Simulation summary

When AsGa3P2 (space group No. 119) is calculated with PBEsol, the transverse speed of sound in a polycrystal is 3.292 km/s and the elastic Debye temperature is 394.4 K.
We ran r2SCAN on Br6Cl2Li6Mg (space group No. 8) and found that its volume is 25.9 Å³ per atom.
When Cs5LaTe8 (space group No. 82) is calculated with r²SCAN+rVV10, the net magnetic moment is 0.00 μB per atom.
We ran LDA on zincblende beryllium selenide (space group No. 216) and found that its calculated band gap is 2.39 eV. As measured, BeSe (F-43m) has a band gap of 4.0 eV.